Computed values

At the DFT-HSE06 level, ordered Cd0.5Hg0.5BeTe2 (#121) shows a unit cell volume of 452.9 Å³ and a number of atoms in the cell of 16.
At the DFT-r2SCAN level, MnAlSi2 (Cmcm) shows a unit cell volume of 205.1 Å³ and a number of formula units Z of 4.
According to DFT-r2SCAN, cuprous tetrachloroaluminate (#112) has a volume of the unit cell (12 atoms) of 292.7 Å³.
According to DFT-PBE, AgCuAl2 (Imm2) has a conventional cell volume of 123.0 Å³ and a number of atoms in the cell of 8.
At the DFT-PBEsol level, IrB3 (P-6m2) shows a unit cell volume (4 atoms) of 33.64 Å³.
At the DFT-PBEsol level, cubic Zr2C (Fd-3m) shows a unit-cell volume of 812.5 Å³ and a number of atoms in the cell of 48.
According to rev-vdW-DF2, 2H-tungsten(IV) sulfide has a cell volume of 108.0 Å³ and a number of formula units Z of 2.
At the PET-OMAD-S+D3(BJ) (machine-learned potential) level, Bi2Ge2O7 (Fd-3m) shows a volume of the unit cell of 1034 Å³, a number of atoms in the cell of 88 and a volume per atom of 11.75 Å³.
At the DFT-PBEsol level, Sn5MnV2Si (#5) shows a cell volume (18 atoms) of 326.3 Å³.
At the DFT-PBEsol level, cubic rhenium(VI) oxide (#221) shows a unit cell volume of 52.60 Å³, a number of formula units Z of 1 and a volume per atom of 13.15 Å³.
According to DFT-r2SCAN, RuMo17N36 (Cm) has a conventional cell volume of 1022 Å³, a number of atoms in the cell of 108 and a volume per atom of 9.460 Å³.
At the DFT-r2SCAN level, rutile germanium(IV) oxide (#136) shows a unit cell volume (6 atoms) of 55.83 Å³ and a volume per atom of 9.306 Å³.
According to DFT-PBEsol, Au6Pd2Ru (#71) has a volume of the unit cell of 289.3 Å³, a number of formula units Z of 2 and a volume per atom of 16.07 Å³.
According to r2SCAN+U, MnO2 (C2/m) has a cell volume V of 1436 Å³, a number of formula units Z of 32 and a volume per atom of 14.96 Å³.
At the SevenNet-l3i5 (machine-learned potential) level, RbSbF6 (R-3) shows a unit-cell volume (hexagonal axes, 24 atoms) of 426.7 Å³ and a volume per atom of 17.78 Å³.
According to DFT-r2SCAN, disilicon carbide (#20) has a conventional cell volume (24 atoms) of 295.8 Å³.
At the DFT-r2SCAN level, Rb2ThF6 (P-62m) shows a volume of the conventional unit cell (9 atoms) of 156.1 Å³ and a volume per atom of 17.34 Å³.
At the DFT (LDA) level, LiGaO2 (P4/mmm) shows a unit cell volume (4 atoms) of 31.93 Å³.
At the r2SCAN+U level, Ni2HgF6 (#162) shows a unit-cell volume (Z = 1) of 116.3 Å³.
At the MACE-MPA-0 (machine-learned potential) level, Ag3Sr2BaO6 (#12) shows a unit cell volume (24 atoms) of 386.4 Å³.
According to DFT-HSE06, B4 magnesium monosulfide has a unit cell volume (Z = 2) of 90.57 Å³.
According to DFT-r2SCAN, AuLa2Rb3O4 (#166) has a unit cell volume (hexagonal axes) of 665.7 Å³ and a number of atoms in the cell of 30.
At the SevenNet-l3i5 (machine-learned potential) level, Ca4Sr4Ba (#139) shows a volume of the conventional unit cell (18 atoms) of 896.1 Å³ and a volume per atom of 49.79 Å³.
At the DFT-PBEsol level, ordered CuTa0.75Nb0.25O3 (#5) shows a cell volume of 552.5 Å³ and a number of atoms in the cell of 40.